compound, symmetry, functional, result
ScMg3Pt12, P4/mmm, r2SCAN meta-GGA, imaginary dielectric function ε_2 (interband only) at 0.5 eV 44; imaginary dielectric function ε_2 (interband only) at 0.75 eV 36; imaginary dielectric function ε_2 (interband only) at 1 eV 35; imaginary dielectric function ε_2 (interband only) at 1.25 eV 31; imaginary dielectric function ε_2 (interband only) at 1.5 eV 28; imaginary dielectric function ε_2 (interband only) at 2 eV 24
Zr4Cu3, I4/mmm, r2SCAN meta-GGA, imaginary dielectric function ε_2 (interband only) at 3 eV 15; imaginary dielectric function ε_2 (interband only) at 5 eV 8.6
NiPdZnGa intermetallic, "F-43m, #216", r2SCAN meta-GGA, imaginary dielectric function ε_2 (interband only) at 0.5 eV 17; imaginary dielectric function ε_2 (interband only) at 0.75 eV 5.2; imaginary dielectric function ε_2 (interband only) at 1 eV 3.8; imaginary dielectric function ε_2 (interband only) at 1.25 eV 5.6; imaginary dielectric function ε_2 (interband only) at 1.5 eV 7.6; imaginary dielectric function ε_2 (interband only) at 2 eV 7.0
YPt2Al2, P4/nmm, r2SCAN meta-GGA, imaginary dielectric function ε_2 (interband only) at 3 eV 7.5; imaginary dielectric function ε_2 (interband only) at 5 eV 8.1
silver rhodium sulfide AgRh2S4, "Fd-3m, #227", r2SCAN meta-GGA, imaginary dielectric function ε_2 (interband only) at 3 eV 15; imaginary dielectric function ε_2 (interband only) at 5 eV 6.9
Hf2WGa2 intermetallic, "P4/mbm, #127", r2SCAN meta-GGA, imaginary dielectric function ε_2 (interband only) at 0.5 eV 27; imaginary dielectric function ε_2 (interband only) at 0.75 eV 31; imaginary dielectric function ε_2 (interband only) at 1 eV 23; imaginary dielectric function ε_2 (interband only) at 1.25 eV 22; imaginary dielectric function ε_2 (interband only) at 1.5 eV 19; imaginary dielectric function ε_2 (interband only) at 2 eV 11
scandium zirconium boride ScZr2B6, "P6/mmm, #191", r2SCAN meta-GGA, imaginary dielectric function ε_2 (interband only) at 0.5 eV 6.3; imaginary dielectric function ε_2 (interband only) at 0.75 eV 8.4; imaginary dielectric function ε_2 (interband only) at 1 eV 7.0; imaginary dielectric function ε_2 (interband only) at 1.25 eV 8.9; imaginary dielectric function ε_2 (interband only) at 1.5 eV 12; imaginary dielectric function ε_2 (interband only) at 2 eV 15
Au2Al, Pnma, r2SCAN meta-GGA, imaginary dielectric function ε_2 (interband only) at 0.5 eV 53; imaginary dielectric function ε_2 (interband only) at 0.75 eV 30; imaginary dielectric function ε_2 (interband only) at 1 eV 30; imaginary dielectric function ε_2 (interband only) at 1.25 eV 36; imaginary dielectric function ε_2 (interband only) at 1.5 eV 38; imaginary dielectric function ε_2 (interband only) at 2 eV 25
YPtCu4 intermetallic, "F-43m, #216", r2SCAN meta-GGA, imaginary dielectric function ε_2 (interband only) at 0.5 eV 85; imaginary dielectric function ε_2 (interband only) at 0.75 eV 73; imaginary dielectric function ε_2 (interband only) at 1 eV 38; imaginary dielectric function ε_2 (interband only) at 1.25 eV 13; imaginary dielectric function ε_2 (interband only) at 1.5 eV 9.0; imaginary dielectric function ε_2 (interband only) at 2 eV 14
Y3Cu2Ga9 intermetallic, "Immm, #71", r2SCAN meta-GGA, imaginary dielectric function ε_2 (interband only) at 3 eV 20; imaginary dielectric function ε_2 (interband only) at 5 eV 7.9
calcium nickel aluminum silicide CaNiAlSi2, "I-4m2, #119", r2SCAN meta-GGA, imaginary dielectric function ε_2 (interband only) at 0.5 eV 5.9; imaginary dielectric function ε_2 (interband only) at 0.75 eV 14; imaginary dielectric function ε_2 (interband only) at 1 eV 20; imaginary dielectric function ε_2 (interband only) at 1.25 eV 18; imaginary dielectric function ε_2 (interband only) at 1.5 eV 13; imaginary dielectric function ε_2 (interband only) at 2 eV 16
Ta4Nb4Pt, I4/mmm, r2SCAN meta-GGA, imaginary dielectric function ε_2 (interband only) at 3 eV 16; imaginary dielectric function ε_2 (interband only) at 5 eV 17
BaGaGe, P-6m2, r2SCAN meta-GGA, imaginary dielectric function ε_2 (interband only) at 0.5 eV 0.97; imaginary dielectric function ε_2 (interband only) at 0.75 eV 4.7; imaginary dielectric function ε_2 (interband only) at 1 eV 18; imaginary dielectric function ε_2 (interband only) at 1.25 eV 10; imaginary dielectric function ε_2 (interband only) at 1.5 eV 8.4; imaginary dielectric function ε_2 (interband only) at 2 eV 14
Ba2ZnSn3 intermetallic, "Pmm2, #25", r2SCAN meta-GGA, imaginary dielectric function ε_2 (interband only) at 3 eV 12; imaginary dielectric function ε_2 (interband only) at 5 eV 6.4
Ag5Ga4 intermetallic, "Immm, #71", r2SCAN meta-GGA, imaginary dielectric function ε_2 (interband only) at 3 eV 8.4; imaginary dielectric function ε_2 (interband only) at 5 eV 3.6
Pd5PtAl6 intermetallic, "Immm, #71", r2SCAN meta-GGA, imaginary dielectric function ε_2 (interband only) at 3 eV 8.9; imaginary dielectric function ε_2 (interband only) at 5 eV 5.4